Task: estimate the r2SCAN shifted to the HSE06 gap result for RbBS3 (P21/c).
Answer: photon energy at which the direct absorption coefficient reaches 1 μm⁻¹ 3.72 eV, computed onset energy in excess of the band gap E_g 0.25 eV and α_direct at λ = 589 nm 0.00 per μm

Q: What does r2SCAN+rVV10 give for a-Al0.56Hf0.34Ti0.1O1.72 (remark: a learned potential made the glass; this method failed its lab check; its conductivities tend to be low)?
A: The thermal conductivity at 600 K from Allen-Feldman theory is 1.24 W/(m K).

Task: estimate the r2SCAN with HSE06 band edges result for the point defect V_F in Lu(SeO3)F (#11) (remark: further charges may be stable).
Answer: donor level (0/+1) above E_v 4.00 eV and donor level (0/+1) below E_c 1.42 eV

Task: estimate the r²SCAN result for BaCo2S3 (Cmcm).
Answer: G-modulus 15.8 GPa, elastic modulus 41.6 GPa, Poisson ratio 0.32, D_calc 4.40 g cm⁻³, K 34.4 GPa and universal elastic anisotropy index 0.74

Q: What does PET-MAD-S 1.6 (machine-learned potential) give for Pb5SnS5Se (#156) (biaxial ε_∥ = +3.6%, (0001) plane)?
A: The lowest optical phonon frequency at Γ (imaginary shown as negative) is -48.11 1/cm.

Q: What does r²SCAN give for Zn4TeSe3 (#215) (remark: signs depend on the cell's orientation)?
A: The SHG coefficient d14 is -27.4 pm/V.

Q: What does HSE06 give for Ni2Ga2Al intermetallic (#164)?
A: The mean atomic volume is 13.6 Å³ per atom.

Task: estimate the r²SCAN result for RbTa(AsO4)2 (C2/m).
Answer: formation energy relative to the convex hull 0.0 meV atom⁻¹, cohesion energy 5.10 eV per atom, D_calc 4.48 g cm⁻³ and formation energy E_f calculated with spin–orbit coupling (SOC) -2.000 eV per atom